With DFT-r2SCAN, we obtain for ZnIr₂Mg [C2/m] a C46 of 26.1 GPa. With DFT-r2SCAN, we obtain for Pd₃Ca₂O₈ [R3̄m] (temperature: 600 K) a force from third-order IFCs as % of that from second-order IFCs at classical thermal displacements of 19, a percent of heat-carrying phonon scattering due to four-phonon processes of 6 and a coherence contribution to lattice thermal conductivity in percent of 3. Calculations on a N_S center in stannite GaZn₂CuS₄ with r2SCAN with HSE06 band edges (remark: further charges may be stable) yield an unpaired-spin count for q = 0 of 1 and an unpaired-spin count for q = -1 of 0.00. With EAM (force field), we obtain for Mo₅Ti₂Ta [I4/mmm] (remark: without LO-TO splitting) an ω_max(Γ) of 306 cm-1. Calculations on TcPbO₄ [P2₁/c] with DFT-r2SCAN yield a magnetic moment per atom of 0.2 Bohr magnetons per atom. Calculations on Pd₃SrBa₇ [Cm] with r2SCAN+rVV10 yield an average Ba Bader charge of 0.65 e, an average Sr Bader charge of 0.85 e and an average Pd Bader charge of -1.74 e. With DFT (LDA), we obtain for a (1 0 0) slab of BiScO₃ [Pnma] (5.8 Å thick) a calculated bandgap of 2.3 eV. With PBEsol+SOC, we obtain for NbTiC₂ [R3m] an electronic density of states near the Fermi level (within about 0.2 eV) of 0.477 states/eV per atom and an average Fermi velocity of 3.218 10⁵ m/s. Calculations on La2Mg3Ga2 [C2/m] with DFT-r2SCAN yield a Ga 4p orbital occupancy per atom of 2.7 and an occupied Ga 4p band center relative to the Fermi level of -1.75 eV. With DFT-r2SCAN, we obtain for Ti6ZnC [R-3] an average Bader volume of Ti of 14.7 Å³, an average Bader volume of Zn of 22.1 Å³ and an average Bader volume of C of 14.2 Å³. Calculations on ZnZr₂P [Amm2] with DFT-r2SCAN yield an electric field gradient (EFG) Vzz at zinc nuclei of 3.85 ×10²¹ V/m², an EFG asymmetry parameter η at the Zn site of 0.90, a Zn NQCC (absolute value) of 11.4 MHz, a highest zero-field quadrupole resonance frequency of the Zn nuclei of 3.05 MHz, an electric field gradient (EFG) Vzz at phosphorus nuclei of -1.90 ×10²¹ V/m² and an EFG asymmetry parameter η at the P site of 0.35. With DFT-r2SCAN, we obtain for NaKO [P4/nmm] (temperature: 300 K) a Λ_median of heat-carrying phonons of 1.9 nm, a κ-weighted median phonon speed of 2.5 km/s and a median lifetime of the phonons responsible for heat conduction of 0.83 ps. Calculations on Sn₂NiCa [Cmcm] with DFT-r2SCAN yield a bulk elastic modulus of 64 GPa. With DFT-HSE06, we obtain for DyIBr2 [C2/m] (remark: 4f levels left out) a calculated min. direct gap of 4.41 eV, a calculated band gap including spin-orbit coupling of 3.92 eV and a calculated direct gap Eg,dir with spin-orbit coupling included of 4.28 eV. With r2SCAN+U, we obtain for Mn₂OF₃ [Imma] a minimum Mn–O interatomic distance of 1.90 Å and a minimum Mn–F interatomic distance of 2.01 Å. Calculations on In₂ZnGeN₄ [I4̄2m] with DFT-r2SCAN (remark: signs depend on the cell's orientation) yield an ionic contribution to the clamped EO tensor element r63 of -1.23 pm/V and an ionic contribution to the clamped EO tensor element r41 of -0.73 pm/V. With PET-OMat-S (machine-learned potential), we obtain for PdRu₇ [Im3̄m] (keeping the Fe₇Pd lattice) a minimum optical phonon frequency ω_min at the Γ point (imaginary modes negative) of -274.3 cm-1. Calculations on Pnma GeS(100) covered by Pnma PtSi(011) with r2SCAN+rVV10 (remark: this method failed a lab check: work of separation) yield a work of interfacial separation of 0.79 J/m^2. Calculations on the (010) surface of Mg2Zn2InNS4 [Pca21] with DFT-r2SCAN yield an E_surf of 0.5 J/m^2. Calculations on MoCuF₆ [P1̄] with r2SCAN+U (remark: without LO-TO splitting) yield an ω_max(Γ) of 603 cm-1. With DFT-r2SCAN, we obtain for ZnNi₄Y [Cmmm] a spectral width of the hyperbolic regime of 0.00 eV and an average interband ε₂ between 800 and 2500 nm of 44. With DFT-r2SCAN, we obtain for Ti2SnS4 [C2/m] a DOS at the Fermi level of 0.45 per eV per atom. Calculations on Al₃Ga₄P₃Sb₄ [R3m] with DFT-r2SCAN yield a minimum optical phonon frequency ω_min at the Γ point (imaginary modes negative) of 32.81 cm-1. Calculations on Cr2Ni9Ga [P4/mmm] with DFT-r2SCAN yield a Ga NQCC (absolute value) of 0.283 MHz and a highest zero-field quadrupole resonance frequency of the Ga nuclei of 0.141 MHz.